According to r2SCAN, C2NSe3Zr6 (space group C2/m, No. 12) has a R at λ = 450 nm of 37 %, a R at λ = 550 nm of 38 %, a R at λ = 633 nm of 47 % and a R at λ = 650 nm of 48 %.